First-principles data

- InBN2 (space group P-4m2), -0.5% biaxial strain in the (110) plane: HSE06@PBE computed Eg^dir 2.021 eV
- Pb3HfTi2O9 (space group Cm): DFT-HSE06 computed Eg^dir 3.796 eV
- half-Heusler TiCoSb (space group F-43m): GW (G0W0 from PBE) computed Eg^dir 2.084 eV
- marcasite-type RuP₂, (100) plane strained biaxially by +3%, remaining dimensions unchanged: HSE06@PBE computed Eg^dir 1.649 eV